Calculated properties

LuS2 in P21/c
functional: PBEsol
mean distance from the Lu site to its 9 nearest neighbours: 2.800 Å